{"compound": "O6 Pb2 Tc1 Ti1", "space_group": "Pc, monoclinic", "method": "r²SCAN", "conventional cell volume (20 atoms) [Å³]": 251.2, "volume per atom [Å³]": 12.56}
{"compound": "Cd4HgS2Se3", "space_group": "R3m", "method": "PBEsol", "conventional cell volume (hexagonal axes) [Å³]": 805.5, "number of atoms in the cell": 30, "volume per atom [Å³]": 26.85}
{"compound": "Au1 Ca1 Ga1", "space_group": "Pnma, orthorhombic", "method": "PBEsol", "unit cell volume (12 atoms) [Å³]": 248.5}
{"compound": "As2 Ga1 In2 Sb1", "space_group": "I-4m2, tetragonal", "method": "PBEsol", "unit cell volume (12 atoms) [Å³]": 339.2}
{"compound": "Pt1 Ru1", "space_group": "R-3m, rhombohedral", "method": "LDA", "conventional cell volume (hexagonal axes, Z = 3) [Å³]": 83.56, "volume per atom [Å³]": 13.93}
{"compound": "LaRu2Si2", "space_group": "I4/mmm", "method": "PET-MAD-S 1.6 (machine-learned potential)", "unit cell volume [Å³]": 179.6, "number of formula units Z": 2}
{"compound": "tungsten difluoride dioxide", "space_group": "Cmcm, orthorhombic", "method": "rVV10", "cell volume (Z = 4) [Å³]": 260.9}
{"compound": "Al1 Hf4 N3", "space_group": "P6_3/mmc, hexagonal", "method": "PET-OMat-S (machine-learned potential)", "cell volume V (Z = 2) [Å³]": 220.1, "volume per atom [Å³]": 13.76}